Simulation summary

tetragonal ScYCa$_{2}$ (P4mm) by r2SCAN meta-GGA => unscreened Drude plasma frequency ħω_p 2.16 eV, minimum unscreened ħω_p over polarizations 1.39 eV, lowest plasmon frequency 10.37 eV, −ε′/ε″ (633 nm) 0.89, solar absorptance of an opaque sample 37 %, fraction of daylight transmitted by a 10-nm-thick film 45 %
orthorhombic Ir$_{2}$Rh$_{2}$FeY$_{2}$B$_{4}$ (Fmmm) by r2SCAN meta-GGA => unscreened Drude plasma frequency ħω_p 2.88 eV, minimum unscreened ħω_p over polarizations 2.80 eV, lowest plasmon frequency 17.75 eV, solar absorptance of an opaque sample 47 %, fraction of daylight transmitted by a 10-nm-thick film 23 %, width of the hyperbolic frequency range 0.00 eV